Computed values

VFe2Ni5 (space group I4/mmm, #139) by r2SCAN (remark: doubtful; another spin order may be lower) -> total magnetic moment 6.50 μB/formula unit
CuNiBr3Cl (space group Pc, #7) by r2SCAN+U+rVV10 -> total magnetic moment 0.00 μB/formula unit
ZrPo2 (space group P-3m1) by r2SCAN+D4 -> total magnetic moment 0.00 μB/formula unit
MnFeCo6Si8 (space group R3) by revPBE (remark: another spin order may be lower) -> total magnetic moment 2.47 μB/formula unit
Ba3PbRhO6 (space group R-3c, #167) by r2SCAN -> total magnetic moment 0.00 μB/formula unit
Sc5Zr7Ni8Cu4Sn12 (space group Cm) by r2SCAN -> total magnetic moment 0.00 μB/formula unit
Gd2SnO4 (space group P2_1/c, #14) by r2SCAN+rVV10 -> total magnetic moment 0.00 μB/formula unit
Na6BiH2Cl (space group Pmn2_1, #31) by r2SCAN+rVV10 -> total magnetic moment 0.00 μB/formula unit
HfIrPtSn (space group P63/mmc) by r2SCAN -> total magnetic moment 0.00 μB/formula unit
ScFeGe2 (space group Pbam, #55) by r2SCAN -> total magnetic moment 0.00 μB/formula unit
Sr3Ta4O12 (space group Im-3, #204) by r2SCAN -> total magnetic moment 0.00 μB/formula unit
hexagonal FeGe (space group P6/mmm, #191) by rev-vdW-DF2 (remark: in its own antiferromagnetic order) -> total magnetic moment 0.00 μB/formula unit
Sr2YFe3O9 (space group P-3m1) by PBEsol (remark: another spin order may be lower) -> total magnetic moment 9.48 μB/formula unit
KAg3S2 (space group P-3m1, #164) by HSE06 -> total magnetic moment 0.00 μB/formula unit
Ni3PtSi4 (space group P21/m) by r2SCAN -> total magnetic moment 0.00 μB/formula unit
HfRhCoGa (space group F-43m) by OFR2 (remark: other calculations of this phase find no net moment) -> total magnetic moment 1.01 μB/formula unit